Computed values

With r2SCAN+U, we obtain for KMg4Mn6O15 (Im-3m) a net magnetization of 0.8 μ_B/atom. With HSE12s, we obtain for a neutral Rh vacancy (7-fold site) in Sr3Rh7Cu2 (C2/m) (36-atom cell) a near-Fermi-level density of states (DOS, window half-width ≈ 0.4 eV) of 0.561 states/eV per atom. Calculations on NbV2Sn (P4/mmm) with DFT (r2SCAN) yield a per-atom electron population of the occupied Sn(5p) states of 3.0 and an occupied Sn 5p band centre relative to EF of -3.56 eV. Calculations on chromium replacing germanium in post-perovskite MgGeO3 (Cmcm) with r2SCAN, against HSE06's band edges yield an EC − ED of 3.24 eV, an acceptor ionisation energy (EA − EV) of 2.32 eV and a trap depth of the deepest defect level, relative to the nearest band edge of 2.32 eV. With DFT (r2SCAN), we obtain for Pt3Cu2Zn (P-3m1) a compression modulus of 210 GPa. Calculations on ScAu2Al (Fm-3m) with DFT (r2SCAN) yield a real part of the dielectric function at 633 nm of -10 and an imaginary part of the relative permittivity at 633 nm of 13. Calculations on Y2GeWO8 (I-4) with DFT (r2SCAN) yield an electron effective mass m* of 2.80 m_0. Calculations on PrMn2Si2(101) surface (I4/mmm) (terminated by a half-occupied layer of Pr, with Mn beneath) with DFT (r2SCAN) yield a shift of the outer Pr atoms toward the vacuum, relative to the slab midplane of -0.23 angstrom. With DFT (r2SCAN), we obtain for La6Ga2Al (Immm) a magnetic polarization J of 0.026 T and a spin polarisation at the Fermi level of 3 %. With DFT (r2SCAN), we obtain for BiZnVO5 (P21/c) an electron effective mass along b of 3.2 m_0, an effective electron mass at 16° to the c direction of 5.3 m_0 and a conduction-band effective mass 16° off the bc-plane normal of 19 m_0. Calculations on N on Si's site in orthorhombic Ca2Si (Pnma) with r2SCAN with HSE06 band edges yield a (+1/0) defect level above the top of the valence band of 0.18 eV and a (+1/0) defect level below the bottom of the conduction band of 0.53 eV. With DFT (r2SCAN), we obtain for MgCu5Al2 (P4/mmm) a real part of the dielectric function at 633 nm of 0.34 and an imaginary part of the relative permittivity at 633 nm of 7.1. With DFT (r2SCAN), we obtain for Li2MgSiO4 (P21/c) a C44 of 51.2 GPa, a C55 of 63.6 GPa, a C66 of 54.3 GPa, a C15 of 3.8 GPa, a C25 of 3.6 GPa and a C35 of 6.4 GPa. Calculations on In2Ru2O7 (Fd-3m) with DFT (r2SCAN) yield a compression modulus of 211 GPa. With r2SCAN+rVV10, we obtain for GaAlSb2 (I-42d) (at 300 kelvin) a phononic part of the thermal conductivity for heat flow along the crystallographic a axis of 43 W m⁻¹ K⁻¹, a LTC along the b-axis of 43 W m⁻¹ K⁻¹ and a lattice thermal conductivity along the c axis of 40 W m⁻¹ K⁻¹. Calculations on Ba3In2O5Se (P4/mmm) with DFT (r2SCAN) yield a ΔE_hull of 0.0 meV per atom, a cohesion energy of 4.85 eV atom⁻¹ and a mass density of 6.37 g/cc. Calculations on AgGeF5 (C2/c) with DFT (r2SCAN) yield a rigidity modulus of 11.9 GPa, an elastic modulus of 32.3 GPa, a Poisson's ratio ν of 0.36, a mass density of 4.40 g/cc, a bulk modulus −V(∂P/∂V) of 33.2 GPa and an A^U of 4.6. With r2SCAN+rVV10, we obtain for BaSr2ThSe7 (Imm2) a ΔE_hull of 43 meV per atom, a cohesion energy of 4.71 eV atom⁻¹, a mass density of 5.53 g/cc and a heat of formation with spin-orbit effects included of -1.855 eV atom⁻¹. Calculations on TaMoSe2S2 (P-6m2) with r2SCAN+rVV10 yield a m(Ta) of 0.25 Bohr magnetons. With PET-OMat-S (machine-learned potential), we obtain for Hg5Cd2Te7 (R-3m) a formation energy per atom of -0.1 eV atom⁻¹. Calculations on La2MgAu4Si3 (P-4m2) with DFT (r2SCAN) yield a L* value of 76, an a* value of -1, a colour coordinate b* of -1 and a C* of 2. Calculations on InSbS (Cm) with r2SCAN+rVV10 yield a compression modulus of 35 GPa. With rVV10, we obtain for gold replacing magnesium in MgCuP (P6_3/mmc) (substitution level 1/24) a near-Fermi-level density of states (DOS, window half-width ≈ 0.4 eV) of 0.116 states/eV per atom. Calculations on YRh2Ga (R-3m) with DFT (r2SCAN) yield a V/N of 17 Å3/atom.